DFT results

[r2SCAN] Ti5TaZn4 in P4/mmm: Ti 3d orbital occupancy per atom = 3.1, EF-referenced center of mass of the occupied Ti 3d partial DOS = -1.38 eV, Ta 5d orbital occupancy per atom = 4.2, EF-referenced center of mass of the occupied Ta 5d partial DOS = -1.50 eV, Zn 3d orbital occupancy per atom = 9.9, EF-referenced center of mass of the occupied Zn 3d partial DOS = -7.29 eV
[r2SCAN] monoclinic Mg₂Ag₅Al₃ in C2/m (remark: metallic, and in good metals electrons carry most of the heat): Pugh ratio (K/G) = 2.77, longitudinal sound velocity vL = 4.49 km s⁻¹, vt = 2.21 km s⁻¹, vm = 2.49 km s⁻¹, Debye temp. = 283 K, minimum lattice contribution to the thermal conductivity = 0.72 W/mK
[r2SCAN] Eu2Os3B5 in C2: shear modulus G = 73.1 GPa, Young's modulus (Y) = 191 GPa, Poisson ratio (ν) = 0.31, crystallographic density Dx = 10.8 g/cc, bulk modulus B = 158 GPa, elastic anisotropy (universal index) = 1.8
[r2SCAN] monoclinic EuTiO₃Cl in C2/m, calculated at 300 K: κ_lat = 3.6 W/mK, lattice thermal conductivity without isotope scattering = 3.7 W/mK, κph with boundary scattering for 100 nm grains = 2.8 W/mK, phonon thermal diffusivity = 1.7 mm²/s, CV/V = 2.18 MJ/(m³ K), anharmonic phonon line width in % of frequency (heat-capacity-weighted average) = 2.9
[r2SCAN] hexagonal Ti₄NiInN₂ in P-6m2: modulus of the indium nuclear quadrupole coupling e²Qq/h = 382 MHz, highest nuclear quadrupole resonance frequency of indium = 63.7 MHz, zz component of the N electric-field-gradient tensor in its principal axis system = 0.01 ×10²¹ V/m²
[r2SCAN with HSE06 band edges] monoclinic Li₂Ti₆O₁₃ in C2/m, Ti_Li defect: (3+/2+) charge transition level above the VBM = 2.29 eV, (3+/2+) charge transition level below the CBM = 2.34 eV
[r2SCAN] MgZrRhIr in F-43m: shear modulus G = 82.2 GPa, Young's modulus (Y) = 214 GPa, Poisson ratio (ν) = 0.30, crystallographic density Dx = 10.5 g/cc, bulk modulus B = 178 GPa, elastic anisotropy (universal index) = 0.06
[r2SCAN] tetragonal BaRh₂Sb₂ in P4/nmm: PDOS(EF) of barium 5d orbitals per eV per atom of Ba = 0.46, PDOS(EF) of rhodium 4d orbitals per eV per atom of Rh = 0.85, PDOS(EF) of antimony 5s orbitals per eV per atom of Sb = 0.039, PDOS(EF) of antimony 5p orbitals per eV per atom of Sb = 0.44
[r2SCAN+U and HSE06] CsFeMo2O8 in P-3: position of the strongest infrared absorption band = 792 1/cm, intensity of the strongest IR band = 6555 km/mol, combined IR intensity of all vibrational modes = 11016 km/mol, highest polar LO phonon frequency = 964 1/cm
[HSE06] cubic diamond (C), nearest-neighbor Cᵢ–P_C pair (remark: P_C–C_i(+1) is lower with its parts further apart; P_C–C_i(0) is lower with its parts further apart): metastable (+/0) charge transition level above the VBM = 2.19 eV, metastable (+/0) charge transition level below the CBM = 3.12 eV
[r2SCAN+rVV10] α-Hf(HPO₄)₂·H₂O: ΔE_hull = 0.0 meV/atom, cohesive energy per atom = 5.28 eV atom⁻¹, crystallographic density Dx = 3.80 g/cc, SOC-corrected formation energy = -2.228 eV atom⁻¹
[the Bethe-Salpeter equation (on r2SCAN's bands)] rhombohedral Zr₇TiV₁₆O₅₆ in R-3, gap: HSE06: Bethe-Salpeter binding energy Eb of the first singlet exciton = 0.993 eV
[N12] CrHfAs2 in P-3m1: total magnetic moment per atom = 0.00 Bohr magnetons per atom
[HSE06] PdGeS3, Fe substituting for Pd in a sheet, 1 in 4 (remark: doubtful): electron affinity (EA) = 4.47 eV
[HSE06] monoclinic In₂W₂O₇ in C2/c: total magnetic moment per atom = 0.00 Bohr magnetons per atom
[r2SCAN] orthorhombic Pd₃Pb₂Te in Cmcm: bulk modulus B0 = 93 GPa
[HSE06] orthorhombic ordered Sc₀.₂₅Al₀.₇₅N in Pmn2₁: theoretical bandgap = 5.05 eV
[r2SCAN] monoclinic CaCo₃ZnAl in P2/m: average distance from the Co site to the atoms in its nearest-neighbour shell = 2.665 angstrom
[r2SCAN] CaPdAuBi in F-43m: volume-normalised absorption cross-section of a small spherical particle in water over 400–700 nm = 22 μm²/μm³, volume-normalised absorption cross-section of a small spherical particle in water over 700–1350 nm = 3.5 μm²/μm³
[r2SCAN] orthorhombic Mg₃CuSi₂ in Pnma: DOS at the Fermi level = 0.34 per eV per atom
[r2SCAN+DMFT at 600 K with a fixed double counting] monoclinic AcThFe₄Ge₄ in C2/m, double counting: fixed, bands: r2scan, kelvin: 600: spectral weight on magnetic ions normalised to the total at the poorer edge of the DMFT energy gap, assigned 0 if there is no gap or a broad band sets it = 0.00 %
[r2SCAN] orthorhombic Cu₂Au₈Ge in Immm: imaginary part of the interband dielectric function at 0.5 eV = 79, imaginary part of the interband dielectric function at 0.75 eV = 54, imaginary part of the interband dielectric function at 1 eV = 46, imaginary part of the interband dielectric function at 1.25 eV = 37, imaginary part of the interband dielectric function at 1.5 eV = 24, imaginary part of the interband dielectric function at 2 eV = 14
[r2SCAN+rVV10] tetragonal ordered SnTe₀.₂Se₀.₈ in I4: potential-well depth of the polar phase (upper limit) = 4.5 meV/atom, energy difference ΔE (non-polar reference minus polar structure) = 4.5 meV/atom
[r2SCAN] rhombohedral Co₃Sn₂S₂ in R-3m: S 3p orbital occupancy per atom = 4.5, EF-referenced center of mass of the occupied S 3p partial DOS = -4.98 eV
[RPA+ on HSE06's orbitals] WSe2, Si migration by the interstitial mechanism, bulk 2H, charge 0 (remark: The program warned of gap_may_close; this method missed its lab check): migration energy within the (0 0 1) plane = 0.96 eV
[r2SCAN] SiO2 in Cc, (110) surface, ending in O over Si, from the bulk band edges: surface electron affinity (EA) = 3.43 eV [experiment: SiO2 (phase not stated): surface electron affinity 0.9 eV]
[TPSS] tetragonal Ti₅Ru₃ in P4/mmm: electronic DOS in a window of about ±0.2 eV centered on the Fermi energy = 0.712 states/eV per atom
[r2SCAN] Ca₀.₅Sr₀.₅Ta₂O₆ in Pnma, random solid solution: energy of mixing = 4.8 meV/atom, mixing enthalpy interaction parameter = 0.173 eV per shared site, crystallographic density Dx = 7.52 g/cc, volume in excess of the Vegard's law prediction = 0.1 %
[r2SCAN] monoclinic Cs₄Bi₂O₅ in Cm: theoretical bandgap = 3.17 eV
[r2SCAN] monoclinic U₂TaS₆ in P2₁/c: mh* along b = 0.93 m0, mh* (20° from a*) = 4.1 m0, hole mass 20° off the c-axis = 20 m0
[r2SCAN] cubic Sc₃SnO in Pm-3m: mean atomic volume = 17.4 Å³ per atom
[r2SCAN] (010)-oriented triclinic CoIn₂ surface in P-1, In-terminated, with In, In and 2 Co beneath: workfunction = 4.40 eV